Calculated properties

compound	symmetry	functional	remark	result
La$_{4}$As$_{2}$Se$_{3}$	Immm	DFT (r2SCAN)	-	unit-cell volume (18 atoms) 587.2 Å³
ordered Hg$_{0.5}$Zn$_{0.5}$Se	P3m1	SevenNet-0 (machine-learned potential)	-	unit-cell volume (20 atoms) 541.7 Å³; volume per atom 27.09 Å³
YScS2	R-3m	DFT (r2SCAN)	-	unit-cell volume (hexagonal axes) 232.4 Å³; number of formula units Z 3; volume per atom 19.37 Å³
Ti$_{2}$Se$_{5}$	P2$_{1}$/m	DFT (r2SCAN)	-	unit-cell volume (14 atoms) 323.0 Å³
MgHgCd	P4mm	DFT (r2SCAN)	-	unit-cell volume 126.7 Å³; number of formula units Z 2
CuGeP$_{2}$	I-42d	DFT (LDA)	-	unit-cell volume (Z = 4) 285.9 Å³; volume per atom 17.87 Å³
HfO$_{2}$	Pmn2$_{1}$	TM	-	unit-cell volume 66.30 Å³; number of formula units Z 2; volume per atom 11.05 Å³
AuAg$_{4}$	Immm	AM05	-	unit-cell volume 166.9 Å³; number of atoms in the cell 10
KCu$_{2}$NbS$_{4}$	Ama2	r2SCAN+SOC	-	unit-cell volume 755.1 Å³; number of atoms in the cell 32; volume per atom 23.60 Å³
Ti$_{6}$ZnSn$_{2}$	P-62m	PET-MAD-S 1.6 (machine-learned potential)	doubtful: it relaxed to a cell whose proportions differ from the given one's by over 8%	unit-cell volume 161.4 Å³; number of atoms in the cell 9; volume per atom 17.93 Å³
Tl$_{2}$SiBrI$_{5}$	I4mm	DFT (r2SCAN)	-	unit-cell volume (18 atoms) 670.9 Å³
TlTcO$_{4}$Cl$_{2}$	Fmm2	r2SCAN+rVV10	-	unit-cell volume (Z = 4) 689.9 Å³
Y$_{2}$Co$_{9}$Ni$_{6}$Cu$_{2}$	R-3m	DFT (r2SCAN)	-	unit-cell volume (hexagonal axes) 714.2 Å³; number of formula units Z 3; volume per atom 12.53 Å³
NaAgS	Cmme	DFT-PBEsol	-	unit-cell volume 282.2 Å³; number of atoms in the cell 12
rutile TiO$_{2}$	-	DFT-PBEsol	-	unit-cell volume (6 atoms) 62.11 Å³
YCuGe	P6$_{3}$/mmc	r2SCAN+rVV10	-	unit-cell volume (Z = 2) 113.4 Å³
Zr$_{7}$TcO$_{16}$	P1	DFT (r2SCAN)	-	unit-cell volume (Z = 1) 274.1 Å³; volume per atom 11.42 Å³
Pd$_{2}$Te$_{2}$IBr$_{3}$	Pm	rVV10	-	unit-cell volume 227.0 Å³; number of formula units Z 1
Au$_{3}$NbS$_{3}$Te	R3m	DFT-PBEsol	-	unit-cell volume (hexagonal axes) 619.4 Å³; number of formula units Z 3; volume per atom 25.81 Å³
rutile MgF$_{2}$	-	r2SCAN0	-	unit-cell volume (Z = 2) 63.84 Å³; volume per atom 10.64 Å³
AuCuSn2	P-6m2	MACE-MPA-0 (machine-learned potential)	-	unit-cell volume (8 atoms) 172.8 Å³
MoNbW$_{2}$C$_{2}$	Pm	DFT-PBEsol	-	unit-cell volume 75.80 Å³; number of atoms in the cell 6
CeTe$_{3}$	Cmcm	rev-vdW-DF2	-	unit-cell volume (Z = 4) 493.2 Å³; volume per atom 30.83 Å³
Rb$_{4}$DyU$_{3}$S$_{8}$	R-3m	r2SCAN+rVV10	-	unit-cell volume (hexagonal axes) 1344 Å³; number of formula units Z 3
NbCu$_{2}$Zn$_{3}$	P4/mmm	DFT (r2SCAN)	-	unit-cell volume (6 atoms) 81.37 Å³
Nb$_{6}$WFe	Amm2	DFT (r2SCAN)	-	unit-cell volume 267.0 Å³; number of formula units Z 2; volume per atom 16.69 Å³
CuZn$_{3}$InS$_{5}$	P1	r2SCANh	-	unit-cell volume 404.8 Å³; number of atoms in the cell 20
Hf$_{2}$ZrSnSe$_{8}$	C2/m	rVV10	-	unit-cell volume 633.2 Å³; number of atoms in the cell 24; volume per atom 26.38 Å³
ZrCl$_{2}$	Fmm2	HSE06+D3	-	unit-cell volume 262.0 Å³; number of formula units Z 4
CsFe$_{2}$F$_{6}$	Fd-3m	DFT (r2SCAN)	-	unit-cell volume (Z = 8) 1151 Å³
In$_{3}$GaPAs$_{3}$	P1	DFT-PBEsol	-	unit-cell volume 208.6 Å³; number of formula units Z 1
LaCoB$_{2}$	Cc	MACE-MPA-0 (machine-learned potential)	-	unit-cell volume 233.7 Å³; number of formula units Z 4